Calculated properties

BaCoSiO4 [P1, no. 1] by r2SCAN+U -> calculated density 4.53 g/cm³
Pu [I4/mmm, no. 139] by GGA-PBE -> E_f 0.1 eV/atom